DFT results

We ran DFT-r2SCAN on DyTaO₄(001) (P2/c, No. 13) (terminated by O over O and DyTa) and found that its E_surf is 1.29 J/m2. We ran DFT-r2SCAN on CoSeS(210) (P2₁3, No. 198) and found that its E_surf is 0.74 J/m2. When Nb₃Ir₂B₄(121) (Immm, No. 71) is calculated with DFT-r2SCAN, the E_surf is 2.39 J/m2. We ran DFT-r2SCAN on Sc₄GeS₂(130) (Cmcm, No. 63) and found that its E_surf is 0.91 J/m2. We ran r2SCAN+rVV10 on In₄Se₃(100) (Pnnm, No. 58) (terminated by In over In and InSe) and found that its E_surf is 0.60 J/m2. When Ti₂Si(112̄0) (P6̄2m, No. 189) is calculated with DFT-r2SCAN, the E_surf is 2.40 J/m2. We ran DFT-r2SCAN on YRhCd₂(130) (Cmcm, No. 63) and found that its E_surf is 1.05 J/m2. When Ta₆NiOs(111) (Pm3̄, No. 200) (treated as non-magnetic) is calculated with DFT-r2SCAN, the E_surf is 2.97 J/m2. When the (100) surface of Sb2TeSe5 (Cmcm) (ending in half a plane of Sb2TeSe5 over Sb2TeSe5) is calculated with r2SCAN+rVV10, the E_surf is 0.16 J/m2. We ran DFT-r2SCAN on MnPt₂(103) (I4/mmm, No. 139) and found that its E_surf is 1.66 J/m2. We ran r2SCAN+rVV10 on GeS₂(022̄1) (R3̄m, No. 166) (remark: perhaps lowered by a distortion) and found that its E_surf is 0.27 J/m2. When K₃NaSe₂(121) (Ibam, No. 72) is calculated with r2SCAN+rVV10, the E_surf is 0.29 J/m2. We ran DFT-r2SCAN on NaYO₂(101̄4) (R3̄m, No. 166) and found that its E_surf is 0.83 J/m2. When the (013) surface of KU2Se6 (Immm) (ending in Se over Se and Se) is calculated with r2SCAN+rVV10, the E_surf is 0.36 J/m2. We ran DFT-HSE06 on the (010) surface of Al2O3 (C2/c) (5.7 Å film) and found that its E_surf is 1.71 J/m2. When Al2O3 (phase not stated) is measured, the mean surface energy is 0.905 J/m² (face). We ran DFT-r2SCAN on ThAl₂(311) (Fd3̄m, No. 227) and found that its E_surf is 1.29 J/m2.